DFT results

Task: estimate the r2SCAN meta-GGA result for NaHg6In (Cmmm).
Answer: field gradient Vzz (Na) -0.10 ×10²¹ V/m², field gradient's asymmetry (Na) 0.04, quadrupole coupling size (Na) 0.262 MHz, highest NQR line (Na) 0.131 MHz, field gradient Vzz (In) -2.11 ×10²¹ V/m² and field gradient's asymmetry (In) 0.91

Q: What does HSE06 hybrid DFT give for Ba5SrO2Se4 (C2/m)?
A: The volume is 30.8 Å³ per atom.